Computed values

With r2SCAN, we obtain for Zn substituting for Ag in Au3Ag2In3 [P63/mcm] (1 in 8) a density of states within about 0.4 eV of the Fermi level of 0.279 states/eV per atom.

With HSE06+SOC, we obtain for NaInSe2 [R-3m] a undoped conductivity over relaxation time (a, 900 K) of 0.00033 ×10¹⁸ per Ω m s and a undoped conductivity over relaxation time (c, 900 K) of 0.00016 ×10¹⁸ per Ω m s.

Calculations on orthorhombic intermetallic W$_{3}$Pt$_{11}$ [Amm2, orthorhombic] with r2SCAN yield a unscreened plasma energy of free electrons of 2.81 eV, a least unscreened plasma energy over polarisations of 2.29 eV, a sunlight absorbed by an opaque piece of 37 %, a daylight through a 10 nm film of 11 %, a width of hyperbolic range of 0.00 eV and a mean interband ε2 from 800 to 2500 nm of 52.

With r2SCAN+rVV10, we obtain for C21H15BrO [P-1] a formation energy of 0.00 eV/atom.

Calculations on monoclinic TlAgMgCl$_{4}$ (thallium silver magnesium chloride) [P2$_{1}$/m, monoclinic] with r2SCAN+rVV10 yield a quadrupole coupling size (Mg) of 4.22 MHz and a highest NQR line (Mg) of 1.21 MHz.

Calculations on tetragonal CsK$_{2}$CrO$_{4}$ (cesium potassium chromium oxide) [I$\bar{4}$2m, tetragonal] with r2SCAN+U shifted to the HSE06 gap yield a refractive index at long wavelengths of 1.72, an electronic permittivity of 2.97, a refractive index at 589 nm of 1.76, a birefringence at long wavelengths of 0.011, a birefringence at 589 nm of 0.010 and an onset of direct absorption at 1 per μm of 2.58 eV.

With r2SCAN with HSE06 band edges, we obtain for a native hafnium interstitial (Hf$_{i}$) in tetragonal Hf$_{2}$ON$_{2}$ [I4/mmm, tetragonal] (remark: further charges may be stable) an emission width at 300 K (electron capture at charge +3) of 0.45 eV.

With r2SCAN+U, we obtain for tetragonal RbCrF$_{3}$ perovskite [I4/mcm, tetragonal] a volume of 15.3 Å³/atom.

Calculations on Kr [R-3m] with HSE06+D3 yield a volume of 55.7 Å³/atom.

Calculations on orthorhombic Mg$_{4}$ZnS$_{2}$Te$_{3}$ [Imm2, orthorhombic] with r2SCAN yield a density of 3.621 g/cm³, a mean distance to the nearest neighbour of 2.525 Å, a lattice constant a of 4.304 Å, a lattice constant b of 21.51 Å, a lattice constant c of 6.037 Å and a mean distance from Te to its 4 nearest neighbours of 2.753 Å.

Calculations on electrons in BaAu2Se2 [I41/amd] with r2SCAN+SOC yield a Seebeck coefficient at 900 K (doping 1e+18 per cm³) of -595 μV/K, a Seebeck coefficient at 900 K (doping 1e+19 per cm³) of -397 μV/K, a Seebeck coefficient at 900 K (doping 1e+20 per cm³) of -207 μV/K and a Seebeck coefficient at 900 K (doping 1e+21 per cm³) of -69 μV/K.

With r2SCAN, we obtain for rhombohedral K$_{2}$EuBe$_{2}$F$_{8}$ (potassium europium beryllium fluoride) [R$\bar{3}$m, rhombohedral] a net magnetic moment of 0.54 μB/atom.

Calculations on BaPd2S4 [P21/m] with r2SCAN+rVV10 yield a density of 5.16 g/cm³, an energy above competing phases of -19 meV/atom and a cohesive energy of 4.36 eV/atom.

With r2SCAN, we obtain for LiTaOsGe [F-43m] an energy above hull of 0.0 meV/atom, a cohesive energy of 5.78 eV/atom, a density of 13.11 g/cm³ and a formation energy with spin-orbit coupling of -0.390 eV/atom.

With r2SCAN, we obtain for tetragonal intermetallic YTaSn [P4/nmm, tetragonal] a colour CIELAB (L*) of 75, a colour CIELAB (a*) of 0.00, a colour CIELAB (b*) of -2 and a colour CIELAB (C*) of 2.

With r2SCAN+U, we obtain for monoclinic Sr$_{4}$LaCo$_{5}$O$_{15}$ (strontium lanthanum cobalt oxide) [C2, monoclinic] a net magnetic moment of 0.00 μB/atom.